formula  symmetry  case  theory  remark  E_CBM - E(3+/2+) [eV]  E_CBM - E(2+/+) [eV]  E(+/0) - E_VBM [eV]  E_CBM - E(+/0) [eV]  E(0/-) - E_VBM [eV]  E_CBM - E(0/-) [eV]
quartz (silicon dioxide)  No. 154  interstitial nitrogen (N_i)  r2SCAN with HSE06 band edges  further charges may be stable  7.14  6.97  2.21  5.56  4.73  3.05